[DFT (PBEsol)] CsI6LaNa2 (R3): G_Hill = 3.60 GPa, VRH Young's modulus = 9.74 GPa, elastic stiffness constant C11 = 15.87 GPa, elastic stiffness constant C12 = 9.93 GPa, elastic stiffness constant C13 = 7.83 GPa
[r2SCAN meta-GGA] Ni2In-type calcium fluoride (P6_3/mmc): average electron effective mass = 0.65 m_e